formula & symmetry & theory & Sommerfeld coefficient γ [mJ/(mol K²)] \\
\hline
Hf5Pd3 & P4/mmm, no. 123 & PBEsol+DMFT & 15.408 \\